Computed values

DFT (r2SCAN) gives Ir2VW [Cmmm, No. 65] a free-carrier plasma energy without interband screening of 6.92 eV, a minimum unscreened plasma energy over polarizations of 6.50 eV, a solar absorptivity of the opaque material of 37 %, a visible light transmission (VLT) through a 10 nm film of 12 %, a hyperbolic bandwidth of 0.00 eV and an avg. Im ε_inter for λ from 800 to 2500 nm of 22.

HSE06+D3 predicts that zincblende magnesium selenide has an atomic volume of 25.2 A^3/atom.